First-principles data

Calculations on V4OF11 [P1] with r²SCAN+U shifted to the HSE06 gap yield a direct optical absorption onset E_onset at 1 μm⁻¹ of 2.86 eV, a calculated absorption onset energy minus bandgap of 0.09 eV, a direct optical absorption onset E_onset at 10 μm⁻¹ of 3.17 eV, a 589 nm absorption coefficient due to k-conserving transitions of 0.00 per μm and an ideal solar cell efficiency η (thickness L = 0.5 μm, direct absorption) of 6.2 %.